DFT results

GaP3Sr3 (space group Cmce), (100) surface, outermost layer 2 Sr, subsurface 2 P, from the bulk band edges; HSE; surface ionization energy: 3.64 eV
amorphous La41Al28Hf17Si14 oxide; r2SCAN+rVV10 (remark: a learned potential made the glass); mean Born charge (Al): 2.75 e; mean Born charge (Hf): 4.65 e; mean Born charge (La): 4.06 e; mean Born charge (O): -2.23 e; mean Born charge (Si): 3.21 e
BaO8TeV2 (space group P21/c), substitutional F on the O site, site 4e at 0.37 0.54 0.95; r2SCAN with HSE06 band edges; transition level above valence band (+1/0): 2.27 eV; transition level below conduction band (+1/0): 1.61 eV
AsIr2LaSn (space group P4/nmm); r²SCAN; states at the Fermi level: 0.33 per eV per atom
C5Ta2Ti4 (space group C2/m); anisotropic Eliashberg theory in r2SCAN; superconducting temperature by anisotropic Eliashberg theory in r2SCAN: 0.0 K
δ-NOTa; r²SCAN; largest Pockels coefficient: 8.82 pm/V; largest n3r: 153 pm/V; largest n3r over the permittivity along the field: 5.25 pm/V
FePtRhV (space group Pmmm); PBEsol+SOC (remark: doubtful); density of states within about 0.2 eV of the Fermi level: 0.579 states/eV per atom; largest spin moment on one atom: 2.595 μB; largest orbital moment on one atom, in size: 0.058 μB
Au2GaMgSr (space group I-4m2); r²SCAN; mean Bader basin volume (Sr): 19.4 Å³; mean Bader basin volume (Mg): 6.8 Å³; mean Bader basin volume (Au): 32.9 Å³; mean Bader basin volume (Ga): 20.0 Å³
CdCl6Rb2Sr (space group Fm-3m); r²SCAN; lowest optical phonon at the zone centre (negative if imaginary): -56.01 cm⁻¹; mean electronic relative permittivity: 2.607; long-wavelength refractive index (mean over directions): 1.615; birefringence (extraordinary less ordinary index): 0.000
C10H18O5 (space group C2); r2SCAN + SOC; valence spin splitting: 1 meV; conduction spin splitting: 0.00 meV
GeLa5Te4 (space group I4/m); r2SCAN+rVV10; mean Bader charge (La): 1.52 e; mean Bader charge (Ge): -1.96 e; mean Bader charge (Te): -1.42 e
Al3Ba2SnZn4 (space group P-4m2); r²SCAN; electrons per atom (filled shells, Ba 5p): 6.0; band centre from the Fermi level (filled shells, Ba 5p): -13.34 eV; electrons per atom (filled shells, Zn 3d): 10; band centre from the Fermi level (filled shells, Zn 3d): -7.36 eV; electrons per atom (filled shells, Al 3p): 3.0; band centre from the Fermi level (filled shells, Al 3p): -2.15 eV
AgAlTe2(101)/HfS2(0001) interface; r2SCAN+rVV10; work of separation: 0.19 J/m²; shortest distance across: 3.50 Å; interface dipole: -0.12 eV
AsBr6CsPb (space group P312); r2SCAN+rVV10; electron mass (in the ab plane): 0.89 m_e; electron mass (along c): 1.5 m_e
Hf2Pd4Sb4Zr (space group I-42m); r2SCAN + SOC (remark: The undoped crystal's own electrons and holes change the coefficient by 10 μV/K or more up to 10¹⁹ per cm³ at 900 K, and the second set's often at heavier doping and lower temperature too. Those values hang on the gap, and on giving electrons and holes the same relaxation time. HSE06 gives these bands a gap of 0.93 eV); undoped Seebeck coefficient (a, 600 K): 151 μV/K; undoped Seebeck coefficient (a, 900 K): 65 μV/K; undoped Seebeck coefficient (c, 600 K): -141 μV/K; undoped Seebeck coefficient (c, 900 K): -96 μV/K
IrMg4RuSn2 (space group P-6m2); r²SCAN; nearest neighbours (Ir–Sn): 2.62 Å; nearest neighbours (Ru–Sn): 2.62 Å; nearest neighbours (Mg–Ir): 2.81 Å; nearest neighbours (Mg–Ru): 2.81 Å
Cl6CuInRb2 (space group Fm-3m); r2SCAN+rVV10; energy above hull: 13 meV/atom; cohesive energy: 3.31 eV/atom; density: 3.71 g/cm³
S2SeZr2 (space group C2/m); r²SCAN (remark: metallic, and in good metals electrons carry most of the heat); bulk over shear modulus: 1.69; longitudinal sound speed: 5.29 km/s; transverse sound speed: 3.05 km/s; mean sound speed: 3.38 km/s; Debye temperature: 362 K; minimum lattice thermal conductivity: 0.82 W/(m K)
CuNi3O6 (space group Cmmm); r2SCAN+U; colour CIELAB (L*): 68; colour CIELAB (a*): 2; colour CIELAB (b*): 2; colour CIELAB (C*): 3
Ni6PdRh (space group P4/mmm); r2SCAN + SOC; magnetic anisotropy constant: 0.46 MJ/m³; magnetic anisotropy energy: 0.038 meV per magnetic atom; magnetic anisotropy field: 1.5 T; magnetic hardness parameter: 0.97; bound on the energy product: 122 kJ/m³; spin magnetisation: 0.78 T
Sr3In2P4 (space group Pnnm), La on Sr's site, site 2a at 0 0 0, in the growth that favours it most; r2SCAN+rVV10 with HSE06 band edges; formation energy with Fermi level at valence band top (charge +1): -0.51 eV; formation energy with Fermi level at valence band top (charge 0): 0.81 eV
Al3Pd2RhZr3 (space group P-62m); r²SCAN; states at the Fermi level per eV per atom of its element (Zr 4d): 0.90; states at the Fermi level per eV per atom of its element (Rh 4d): 0.30; states at the Fermi level per eV per atom of its element (Pd 4d): 0.19; states at the Fermi level per eV per atom of its element (Al 3p): 0.38
Sc3Te4 (space group C2/m), (110) surface, 7.8 Å film; r²SCAN; mean distance to the nearest neighbour: 2.815 Å; distance between the film's outermost nuclei: 6.997 Å; shortest distance between two atoms: 2.783 Å
Ag2Au6BiSb (space group C2); r²SCAN; density of states within about 0.2 eV of the Fermi level: 0.349 states/eV per atom